First-principles data

- In4PAs3 in R3m: GFN1-xTB (tight binding) cell volume (hexagonal axes, 24 atoms) 664.2 Å³